According to DFT (r2SCAN), Sc$_{3}$Hf$_{5}$N$_{8}$ (R$\bar{3}$m) has a real part of the dielectric function at 633 nm of -8.8 and an imaginary permittivity ε″ at 633 nm of 0.96.